Calculations on In2LaNaBr6 (space group R3) with r2SCAN+rVV10 yield a basal-plane hole effective mass of 5.7 m_e and a hole effective mass along the c axis of 3.4 m_e.

Calculations on GaLa2NaS5 (space group Cmc21) with r2SCAN yield a hole effective mass along the b axis of 0.37 m_e, a hole effective mass along the c axis of 1.7 m_e and a m_h* along a of 2.1 m_e.

With r2SCAN+U+rVV10, we obtain for ScCoKCl6 (space group C2) a hole effective mass along the b axis of 4.3 m_e, a m_h* along a of 6.3 m_e and a hole effective mass along the c axis of 44 m_e.

Calculations on LiSiB6 (space group Cmce) with r2SCAN yield a m_h* along a of 0.77 m_e, a hole effective mass along the b axis of 1.5 m_e and a hole effective mass along the c axis of 5.7 m_e.

With r2SCAN+rVV10, we obtain for TiKRbCl6 (space group P312) a hole effective mass along the c axis of 7.8 m_e.

Calculations on Sc2CaTe4 (space group Cmcm) with r2SCAN+rVV10 yield a hole effective mass along the c axis of 0.25 m_e, a hole effective mass along the b axis of 0.55 m_e and a m_h* along a of 1.0 m_e.

With r2SCAN+rVV10, we obtain for matlockite-type strontium fluoroiodide a basal-plane hole effective mass of 0.93 m_e and a hole effective mass along the c axis of 28 m_e.

Calculations on PuLa2Rb2O6 (space group C2/m) with r2SCAN yield a hole eff. mass (9° from [10−1]) of 28 m_e and a hole effective mass along the b axis of 48 m_e.

With r2SCAN, we obtain for AgInSe2O8 (space group R-3) a basal-plane hole effective mass of 3.0 m_e.

With r2SCAN+rVV10, we obtain for BeRb4Sb2 (space group R-3m) a basal-plane hole effective mass of 2.6 m_e and a hole effective mass along the c axis of 6.0 m_e.

Calculations on C10H18Cl4CuN4 (space group P-1) with r2SCAN+rVV10 yield a hole mass 10° off the (010) normal of 47 m_e.

With r2SCAN+rVV10, we obtain for GaYNa2Cl6 (space group R3) a basal-plane hole effective mass of 3.2 m_e and a hole effective mass along the c axis of 5.4 m_e.

Calculations on AlCoLa3S7 (space group P63) with r2SCAN yield a basal-plane hole effective mass of 7.6 m_e and a hole effective mass along the c axis of 4.7 m_e.

With r2SCAN+U+rVV10, we obtain for CrSrKCl6 (space group P-31c) a basal-plane hole effective mass of 12 m_e and a hole effective mass along the c axis of 5.2 m_e.

Calculations on CaNbO3 (space group P-1) with r2SCAN yield a hole mass 10° off the a-axis of 1.5 m_e, a hole eff. mass (10° from [01−1]) of 2.3 m_e and a hole eff. mass (4° from [1−1−1]) of 26 m_e.

With r2SCAN+rVV10, we obtain for Tl4PuS4 (space group C2/m) a hole mass 4° off the a-axis of 0.62 m_e, a hole effective mass along the b axis of 0.77 m_e and a m_h at 4° to the (001) plane normal of 5.8 m_e.

Calculations on C18H10N4O4Zn (space group P-1) with r2SCAN+rVV10 yield an effective mass of holes at 8° to the b-axis of 36 m_e.

Calculations on MgBi2Te4 (space group R-3m) with r2SCAN+rVV10 yield a basal-plane hole effective mass of 0.71 m_e and a hole effective mass along the c axis of 0.56 m_e.

Calculations on ZrNd2Se5 (space group Pnma) with r2SCAN yield a hole effective mass along the c axis of 0.36 m_e, a hole effective mass along the b axis of 0.61 m_e and a m_h* along a of 0.88 m_e.

Calculations on NpFr2S4 (space group I4/mmm) with r2SCAN+rVV10 yield a basal-plane hole effective mass of 1.0 m_e and a hole effective mass along the c axis of 10 m_e.

With r2SCAN+rVV10, we obtain for arsenic trioxide (As2O3) (space group P21) a hole effective mass along the b axis of 1.3 m_e, a hole mass 21° off the a-axis of 1.4 m_e and a hole eff. mass (15° from [101]) of 5.6 m_e.

With r2SCAN, we obtain for 15R-ZnS (space group R3m) a basal-plane hole effective mass of 1.0 m_e and a hole effective mass along the c axis of 1.3 m_e. Experiment gives ZnS (phase not stated) a hole mass of 0.49 m_e (in the basal plane). Experiment gives ZnS (wurtzite, P63mc) a hole mass of 1.4 m_e (along c).

Calculations on HgTlSbS3 (space group P21/m) with r2SCAN+rVV10 yield a hole eff. mass (15° from [101]) of 0.48 m_e, a hole effective mass along the b axis of 0.62 m_e and a m_h* (23° from a*) of 1.3 m_e.

With r2SCAN, we obtain for AlCd2NaS4 (space group I-42m) a basal-plane hole effective mass of 1.3 m_e and a hole effective mass along the c axis of 0.79 m_e.